Computed values

CaAlAsO in P6_3mc, no. 186 (at a temperature of 600 K) was studied in r2SCAN meta-GGA, where its lattice thermal conductivity equals 4.4 W/(m K), its isotopically pure lattice thermal conductivity equals 4.4 W/(m K), its lattice thermal conductivity in 100 nm grains equals 3.4 W/(m K), its lattice thermal diffusivity equals 2.1 mm²/s, its isochoric heat capacity equals 2.13 MJ/(m³ K) and its heat capacity weighted anharmonic linewidth percent of frequency equals 3.1.

Within r2SCAN meta-GGA, LuZnPO in R-3m, no. 166 (at a temperature of 300 K) is found to have a frequency below which heat is carried (50%) of 52 cm-1 and a frequency below which heat is carried (90%) of 121 cm-1.

Within r2SCAN meta-GGA, LiAsP2S6 in R3, no. 146 is found to have a volume of 22 Å³/atom.

Within r2SCAN meta-GGA, La3WO6(BO3) in P6_3, no. 173 (remark: signs depend on the cell's orientation) is found to have an electrons' part of the Pockels coefficient (r33) of 0.17 pm/V, an electrons' part of the Pockels coefficient (r13) of -0.11 pm/V, an electrons' part of the Pockels coefficient (r51) of -0.11 pm/V and an electrons' part of the Pockels coefficient (r41) of 0.00 pm/V.

Within DFT-LDA, Ag2InSbSe4 in F222, no. 22 is found to have a density of states within about 0.4 eV of the Fermi level of 0.289 states/eV per atom.

InAl3N4 in Cm, no. 8 (at a temperature of 600 K) was studied in r2SCAN meta-GGA, where its lattice thermal conductivity (a) equals 28 W/(m K), its lattice thermal conductivity (b) equals 44 W/(m K) and its lattice thermal conductivity (c) equals 30 W/(m K).

Within r2SCAN+U, VS3O9 in Cc, no. 9 is found to have a mean on site force constant (V) of 236 N/m, a mean on site force constant (S) of 1011 N/m and a mean on site force constant (O) of 367 N/m.

HfAsH in P-6m2, no. 187 was studied in r2SCAN+rVV10, where its bulk modulus equals 148 GPa.